Simulation summary

zirconium platinum silicide (ZrPt5Si) in P4/mmm, #123; DFT-r2SCAN; cell volume V (Z = 1): 111.4 Å³
Zr2AlN in C2/m; DFT-HSE06; volume of the unit cell: 130.0 Å³; number of formula units Z: 2; volume per atom: 16.25 Å³
vanadium indium oxide (VIn3O6) in R3, #146; MACE-MPA-0 (machine-learned potential); unit-cell volume (hexagonal axes): 374.0 Å³; number of formula units Z: 3
SrCa2SSe2 in Immm; DFT-r2SCAN; unit cell volume (12 atoms): 319.5 Å³
cerium manganese chromium oxide (CeMn3Cr4O12) in Im-3, #204; r2SCAN+U; cell volume (Z = 2): 407.2 Å³
HfPdNiAl in P63mc; r2SCAN+SOC; cell volume V (8 atoms): 124.3 Å³
intermetallic ZrRu2 in P6_3/mmc, #194; DFT-r2SCAN; unit cell volume (Z = 4): 196.3 Å³; volume per atom: 16.36 Å³
lithium tetraiodoaluminate in P2_1/m, #11; PET-OMat-S+D3(BJ) (machine-learned potential); unit cell volume: 440.1 Å³; number of formula units Z: 2; volume per atom: 36.67 Å³
NaCuTe in P4/nmm; DFT-HSE06; conventional cell volume (Z = 2): 137.8 Å³
strontium aluminum zirconium oxide (SrAl2ZrO6) in R32, #155; DFT-PBEsol; volume of the unit cell (hexagonal axes): 307.1 Å³; number of atoms in the cell: 30; volume per atom: 10.24 Å³
distrontium cuprate in Immm, #71; DFT-r2SCAN; cell volume V (12 atoms): 173.4 Å³
KCaH3 in Pm-3m; DFT-r2SCAN; unit-cell volume: 88.35 Å³; number of atoms in the cell: 5